DFT results

- RbKLiAs in R3m: r2SCAN+rVV10 mean electron effective mass 0.19 m_e
- Sr$_{2}$MnTiO$_{6}$ in P4/mmm: r2SCAN+U mean electron effective mass 0.53 m_e
- 2H-silver gallium oxide: r2SCAN mean electron effective mass 0.36 m_e
- MgCoBO4 in Pnma: r2SCAN+U mean electron effective mass 3.20 m_e
- C$_{5}$FeO$_{5}$ in C2/c: HSE06+D3 mean electron effective mass 3.14 m_e
- CsSrVS$_{4}$ in P2$_{1}$/m: r2SCAN+rVV10 mean electron effective mass 2.30 m_e
- lithium strontium orthosilicate in I$\bar{4}$2m: r2SCAN mean electron effective mass 0.52 m_e
- MgVP2O7 in P-1: r2SCAN+U mean electron effective mass 0.64 m_e
- KCuF$_{5}$ in Imma: r2SCAN mean electron effective mass 0.94 m_e
- Na2CuScF7 in Pnma: r2SCAN mean electron effective mass 34.00 m_e
- Ca7V3N9 in P21/m: r2SCAN mean electron effective mass 1.00 m_e
- Ce$_{2}$CoTiS$_{5}$ in Cmc2$_{1}$: r2SCAN mean electron effective mass 4.10 m_e
- CH$_{3}$F$_{2}$NOS in P$\bar{1}$, at 2 GPa: LDA mean electron effective mass 1.77 m_e
- CsBaB$_{3}$O$_{6}$ in P321: r2SCAN mean electron effective mass 0.57 m_e
- BaSnS2 in P21/m: r2SCAN+rVV10 mean electron effective mass 0.84 m_e
- NaAuPbSe$_{2}$ in P2/c: PBEsol mean electron effective mass 0.27 m_e